Pr₂MoB₂O₉ in P1̄, vacant B site (VB), Wyckoff position 2i (0.24, 0.75, 0.84), at the chemical potential limit that most favours the defect by r2SCAN with HSE06 band edges (remark: further charges may be stable) -> formation energy at the VBM for charge state -3 12.25 eV
B-tantalum(V) oxide, As in an interstitial position (Asᵢ), in the growth limit that most favours this defect by r2SCAN with HSE06 band edges (remark: further charges may be stable) -> formation energy at the VBM for charge state +5 -11.11 eV, formation energy at the VBM for charge state +4 -7.88 eV, formation energy at the VBM for charge state +3 -5.76 eV, formation energy at the VBM for charge state +2 -1.75 eV, formation energy at the VBM for charge state +1 1.48 eV, formation energy at the VBM for charge state 0 5.18 eV
Sm3Au3Bi4 in I-43d, Sm on Au's site, in the growth that favours it most by r2SCAN+rVV10 with HSE06 band edges -> formation energy at the VBM for charge state +2 3.72 eV, formation energy at the VBM for charge state +1 4.02 eV, formation energy at the VBM for charge state 0 4.70 eV, formation energy at the VBM for charge state -1 5.67 eV, formation energy at the VBM for charge state -2 6.76 eV
Ti₃GeO₈ in C222, Al on the Ge site (AlGe), in the growth limit that most favours this defect by r2SCAN with HSE06 band edges -> formation energy at the VBM for charge state -1 2.40 eV
RbNbO3 in P4mm, interstitial H, in the growth that favours it most by r2SCAN with HSE06 band edges -> formation energy at the VBM for charge state +1 -1.52 eV, formation energy at the VBM for charge state 0 1.53 eV, formation energy at the VBM for charge state -1 4.69 eV
BaSi6ON8 in Imm2, C on O's site, in the growth that favours it most by r2SCAN with HSE06 band edges -> formation energy at the VBM for charge state +2 -0.36 eV, formation energy at the VBM for charge state +1 0.82 eV, formation energy at the VBM for charge state 0 3.18 eV, formation energy at the VBM for charge state -1 5.88 eV, formation energy at the VBM for charge state -2 9.47 eV
ZrCuSiAs-type LaZnAsO in P4/nmm, Zr on the La site (ZrLa), in the growth limit that most favours this defect by r2SCAN with HSE06 band edges (remark: further charges may be stable) -> formation energy at the VBM for charge state 0 1.16 eV
BiVO4 in Pbcn, Bi vacancy, in the growth that favours it most by r2SCAN with HSE06 band edges (remark: further charges may be stable) -> formation energy at the VBM for charge state +3 2.32 eV, formation energy at the VBM for charge state +2 2.83 eV, formation energy at the VBM for charge state +1 3.67 eV, formation energy at the VBM for charge state 0 4.93 eV, formation energy at the VBM for charge state -1 6.14 eV, formation energy at the VBM for charge state -3 7.65 eV
MgCd₄Te₅ in I4̄m2, Fe on the Mg site (FeMg), in the growth limit that most favours this defect by r2SCAN+rVV10 with HSE06 band edges -> formation energy at the VBM for charge state +1 0.00 eV, formation energy at the VBM for charge state 0 0.51 eV, formation energy at the VBM for charge state -1 2.30 eV
LaV₃O₉ in P2₁/m, F on the O site (F_O), 4f (0.28, 0.11, 0.78), growth limit minimizing the defect's ΔHf by r2SCAN with HSE06 band edges -> formation energy at the VBM for charge state +1 -2.11 eV, formation energy at the VBM for charge state 0 0.33 eV, formation energy at the VBM for charge state -1 4.49 eV
BaLa₂Sc₂O₇ in P4₂/mnm, La on the Sc site (LaSc), in the growth limit that most favours this defect by r2SCAN with HSE06 band edges -> formation energy at the VBM for charge state +2 0.72 eV, formation energy at the VBM for charge state +1 0.74 eV, formation energy at the VBM for charge state 0 1.49 eV
InTa(PO4)2(SO4) in Cc, interstitial In, in the growth that favours it most by r2SCAN with HSE06 band edges (remark: further charges may be stable) -> formation energy at the VBM for charge state +3 -4.63 eV, formation energy at the VBM for charge state +2 -2.91 eV, formation energy at the VBM for charge state +1 -1.29 eV
chalcopyrite ZnSiSb₂, C on the Sb site (CSb), in the growth limit that most favours this defect by r2SCAN+rVV10 with HSE06 band edges -> formation energy at the VBM for charge state 0 2.78 eV, formation energy at the VBM for charge state -1 2.80 eV
AgCuGeSe₃ in Cc, Ge on the Cu site (GeCu), in the growth limit that most favours this defect by r2SCAN with HSE06 band edges (remark: further charges may be stable) -> formation energy at the VBM for charge state +1 0.77 eV, formation energy at the VBM for charge state 0 1.22 eV
Pb₃ZrTi₂O₉ in Pmm2, Pb on the Zr site (PbZr), in the growth limit that most favours this defect by r2SCAN with HSE06 band edges -> formation energy at the VBM for charge state +2 1.77 eV, formation energy at the VBM for charge state -1 3.23 eV, formation energy at the VBM for charge state -2 4.71 eV
Sr₂O(CN₂) in R3̄m, native Sr interstitial (Srᵢ), in the growth limit that most favours this defect by r2SCAN with HSE06 band edges (remark: further charges may be stable) -> formation energy at the VBM for charge state +2 -3.32 eV, formation energy at the VBM for charge state 0 2.93 eV
arsenopyrite-type rhodium diphosphide in P2₁/c, H in an interstitial position (Hᵢ), in the growth limit that most favours this defect by r2SCAN with HSE06 band edges (remark: further charges may be stable) -> formation energy at the VBM for charge state +1 1.33 eV, formation energy at the VBM for charge state 0 2.05 eV, formation energy at the VBM for charge state -1 2.60 eV
Ag₂GaAlS₄ in I4̄, vacant Al site (VAl), in the growth limit that most favours this defect by r2SCAN with HSE06 band edges -> formation energy at the VBM for charge state +1 1.59 eV
BaSrO₂ in R3̄m, Fe on the Sr site (FeSr), in the growth limit that most favours this defect by r2SCAN with HSE06 band edges -> formation energy at the VBM for charge state 0 1.79 eV, formation energy at the VBM for charge state -1 5.74 eV
Cu2Al2Se3S in C2, N on Se's site, site 4c at 0.25 0.73 0.75, in the growth that favours it most by r2SCAN with HSE06 band edges (remark: further charges may be stable) -> formation energy at the VBM for charge state 0 2.23 eV, formation energy at the VBM for charge state -1 2.73 eV
chalcopyrite GaAlP₂, native Al interstitial (Alᵢ), in the growth limit that most favours this defect by r2SCAN with HSE06 band edges -> formation energy at the VBM for charge state +3 0.41 eV, formation energy at the VBM for charge state +2 1.28 eV
Zn3P2S8 in P-4n2, Cu on Zn's site, site 2a at 0 0 0, in the growth that favours it most by r2SCAN with HSE06 band edges (remark: further charges may be stable) -> formation energy at the VBM for charge state +2 1.19 eV, formation energy at the VBM for charge state +1 0.84 eV, formation energy at the VBM for charge state 0 0.53 eV, formation energy at the VBM for charge state -1 1.42 eV
MgZn3S4 in I-42m, F on S's site, in the growth that favours it most by r2SCAN with HSE06 band edges (remark: further charges may be stable) -> formation energy at the VBM for charge state +1 -0.26 eV, formation energy at the VBM for charge state -1 5.21 eV
stannite-type CuZn₂GaS₄, vacant Ga site (VGa), in the growth limit that most favours this defect by r2SCAN with HSE06 band edges -> formation energy at the VBM for charge state +3 2.75 eV, formation energy at the VBM for charge state +2 2.35 eV, formation energy at the VBM for charge state -2 4.29 eV, formation energy at the VBM for charge state -3 6.16 eV